First-principles data

We ran PET-OMAD-S (machine-learned potential) on CdHg2Zn2Se5 (Imm2) and found that its V/N is 26.0 A^3/atom.
We ran r2SCAN meta-GGA on Ag3O2(SeO4) (Cmc2_1) and found that its heat of formation is -0.33 eV/atom.